Simulation summary

Task: estimate the r²SCAN+U result for Co5O15Sr6 (C2).
Answer: formation energy -2.11 eV per atom

Task: estimate the r²SCAN+rVV10 result for P2Se (P21/m) (calculated at 600 K).
Answer: lattice thermal conductivity within one 100 nm grain (a) 1.7 W/(m K), lattice thermal conductivity within one 100 nm grain (b) 7.5 W/(m K) and lattice thermal conductivity within one 100 nm grain (c) 0.59 W/(m K)

Q: What does r²SCAN+rVV10 give for Br8Hg3Mg (R-3m)?
A: The electrons per atom (filled shells, Hg 5d) is 10, the band centre from the valence band top (filled shells, Hg 5d) is -5.60 eV, the electrons per atom (filled shells, Br 4p) is 5.6 and the band centre from the valence band top (filled shells, Br 4p) is -1.71 eV.

Q: What does r2SCAN give for AgB2O6Sr2 (C2/m)?
A: The field gradient Vzz (Ag) is 6.98 ×10²¹ V/m², the field gradient's asymmetry (Ag) is 0.99, the field gradient Vzz (Sr) is 4.91 ×10²¹ V/m², the field gradient's asymmetry (Sr) is 0.58, the quadrupole coupling size (Sr) is 36.2 MHz and the highest NQR line (Sr) is 5.86 MHz.

Q: What does r2SCAN give for Al7Ga6 (C2/m)?
A: The width of hyperbolic range is 0.00 eV and the mean interband ε2 from 800 to 2500 nm is 108.

Q: What does r2SCAN give for HfMn2Ti (P4/mmm)?
A: The interband ε2 (3 eV) is 14 and the interband ε2 (5 eV) is 10.

Q: What does r²SCAN with HSE06 band edges give for the Pr_Li defect in LiO2Pr (P21/c) (remark: further charges may be stable)?
A: The zero phonon line (hole capture at charge +1) is 4.02 eV, the relaxation energy (hole capture at charge +1) is 0.88 eV, the mean phonon energy (hole capture at charge +1) is 50 meV, the lower bound on the Huang Rhys factor (hole capture at charge +1) is 17.7, the classical barrier to nonradiative capture (hole capture at charge +1) is 2.79 eV and the emission peak if radiative (hole capture at charge +1) is 3.14 eV.

Q: What does r2SCAN give for La2N3V2 (C2/m)?
A: The states at the Fermi level is 0.49 per eV per atom.

Task: estimate the r2SCAN result for SrAu6Zn6 (Immm).
Answer: elastic constant (C11) 155 GPa, elastic constant (C12) 77.4 GPa, elastic constant (C13) 72.1 GPa, elastic constant (C22) 191 GPa, elastic constant (C23) 86.3 GPa and elastic constant (C33) 133 GPa

Q: What does HSE06 + SOC give for holes in ZrV2O7 (Pa-3) (remark: The holes are so heavy that they may hop rather than move in bands, which the calculation assumes)?
A: The highest power factor over relaxation time (300 K) is 14 ×10¹⁰ W/(m K² s).

Q: What does r²SCAN+rVV10 give for Hg2Rb2SnTe4 (C2/m)?
A: The electron mass (along b) is 0.21 m_e, the electron mass (along a) is 0.36 m_e and the electron mass (normal to the ab plane) is 2.3 m_e.

Task: estimate the r2SCAN result for B2O6PbPu (R-3).
Answer: effective density of valence states at 300 K 5.6e+20 per cm³, distance to the next valence band of its spin 0.22 eV and distance to the valence top of the other spin 0.65 eV